Simulation summary

hybrid DFT (HSE06) run on trigonal Fr2 I3 K1 (P-3m1) finished: conventional cell volume = 680.7 Å³, number of atoms in the cell = 12
DFT (PBEsol) run on tetragonal Ba2 Ca1 Ga1 O1 (P4/mmm) finished: unit cell volume (5 atoms) = 138.8 Å³, volume per atom = 27.76 Å³
PET-OMAD-S (machine-learned potential) run on cubic magnesium plumbide (Mg2Pb) (Fm-3m) finished: cell volume V = 318.1 Å³, number of formula units Z = 4, volume per atom = 26.51 Å³
HSE12 run on tetragonal Ag1 Hf1 Ta1 (P4/nmm) finished: conventional cell volume (6 atoms) = 114.3 Å³, volume per atom = 19.06 Å³
DFT (r2SCAN) run on orthorhombic Ag1 Cu4 Pt3 (Pmm2) finished: unit-cell volume (8 atoms) = 110.1 Å³
PET-OMat-S (machine-learned potential) run on Ta3TiCo12 (Immm) finished: unit-cell volume = 386.4 Å³, number of atoms in the cell = 32
HSE03 run on LaSr3Pd (I4mm) finished: volume of the conventional unit cell = 447.9 Å³, number of atoms in the cell = 10
BEEF-vdW run on monoclinic Al1 C1 Zr2 (C2/m) finished: cell volume = 138.7 Å³, number of formula units Z = 2, volume per atom = 17.34 Å³
DFT (r2SCAN) run on tetragonal Cd1 S5 Zn4 (I-4) finished: cell volume V (20 atoms) = 412.0 Å³
DFT (LDA) run on orthorhombic iron diantimonide (FeSb2) (Pnnm) finished: unit cell volume (Z = 2) = 115.7 Å³, volume per atom = 19.29 Å³
r2SCAN+rVV10 run on monoclinic Sb1 Se1 Te1 (C2/m) finished: cell volume V = 365.9 Å³, number of atoms in the cell = 12
DFT (PBEsol) run on AgGaTe2 (I-42d) finished: cell volume V (16 atoms) = 477.4 Å³
DFT (r2SCAN) run on rhombohedral Ba2 La1 Nb1 O6 (R-3) finished: volume of the conventional unit cell (hexagonal axes) = 486.0 Å³, number of formula units Z = 3
MACE-MPA-0 (machine-learned potential) run on monoclinic O4 Si1 Sn1 (C2) finished: unit cell volume = 470.5 Å³, number of atoms in the cell = 24
rVV10 run on anatase titania (I4_1/amd) finished: conventional cell volume (12 atoms) = 141.0 Å³, volume per atom = 11.75 Å³
r2SCAN+rVV10 run on monoclinic ferric selenide (Fe2Se3) (C2/m) finished: unit cell volume (20 atoms) = 488.8 Å³